Computed values

## Ni3Pt3FeMn in #12
SevenNet-0 (machine-learned potential) results
V/N: 13.2 Å^3/atom

## BaV2O10As2 in #9
r2SCAN+U results
calculated band-gap energy: 2.21 eV

## a-HfO2/crystalline Ti3ZrC4 interface, interfacial oxygen 4.5 nm⁻²
r2SCAN with HSE06 band edges results
remark: a learned potential made the glass; doubtful
p-SBH: 4.281 eV

## CdCo2Ge2 in #164
SevenNet-l3i5 (machine-learned potential) results
V/N: 15.3 Å^3/atom

## Sr2P2S6 in #14, inner-shell 2p electrons of S atoms, reference: 2H-TaS2, in space group 194
r2SCAN results
binding energy relative to the valence band maximum: 160.79 eV
core-level ΔEb: -0.02 eV
ΔBE (initial-state contribution): -1.03 eV
screening contribution to ΔEB: 1.01 eV

## DyLiP4O12 in #15, at 300 K
r2SCAN results
upper cut-off frequency enclosing 50% of the integrated spectral thermal conductivity κ(ω): 53 1/cm
upper cut-off frequency enclosing 90% of the integrated spectral thermal conductivity κ(ω): 183 1/cm

## Y3AlN in Pm-3m
r2SCAN results
temperature coefficient of resistance (TCR) at 300 K: 0.38 % per K
electrical resistivity at 77 K: 3.4 μΩ cm
lowest 8 nm nanowire resistivity among the three axes at 300 K: 58 μΩ cm
current-weighted average electron MFP ⟨ℓ⟩ at 300 K: 9.2 nm
τ_Drude (300 K): 19 fs
electronic thermal conductivity κe at 300 K estimated using the Wiedemann-Franz law: 29 W m⁻¹ K⁻¹

## CuPt2F12 in P-1, at 300 K
r2SCAN+rVV10 results
v_median of heat carriers along the axis of smallest κ: 0.98 km/s
median phonon lifetime (heat-carrying modes, minimum-κ direction): 13 ps

## Tl3Tb in #221
r2SCAN results
Fermi-level DOS projected onto Tb 5d orbitals (per eV per Tb atom): 0.68
Fermi-level DOS projected onto Tl 6s orbitals (per eV per Tl atom): 0.071
Fermi-level DOS projected onto Tl 6p orbitals (per eV per Tl atom): 0.30

## AuAlS2 in C2/c, -1.5% biaxial strain in the (001) plane
r2SCAN results
a-axis lattice constant: 14.29 angstrom
b: 3.501 angstrom
unit-cell parameter c: 6.195 angstrom
ρ: 6.399 g/cm3
mean NN distance: 2.327 angstrom
shortest Al–neighbor distance in the first coordination shell: 2.356 angstrom

## CsGaUI6 in P-31c
r2SCAN+U results
formation energy relative to the convex hull: 117 meV per atom
ρ: 4.13 g/cm3

## TaSe2 in R-3m, +1.12% shear strain between [1-100] and [11-20]
r2SCAN+D3(BJ) results
lowest ω_opt(Γ) (< 0 if imaginary): 151.3 1/cm